DFT results

Mn(SO4)2 (space group R3) by r²SCAN+U → theoretical VBM–CBM gap 1.0 eV
BaAgInSn2 (space group Imm2) by HSE06 hybrid DFT → theoretical VBM–CBM gap 0.0 eV
LaFeIn5 (space group P4/mmm) by r2SCAN meta-GGA → theoretical VBM–CBM gap 0.0 eV
LiNbO3-type ZnSnO3 (space group R3c), +3.6% uniaxial strain along [1-100], other dimensions held by HSE06 hybrid DFT → theoretical VBM–CBM gap 2.8 eV [observed: unstrained ZnSnO3 (R3c): band gap 3.4 eV]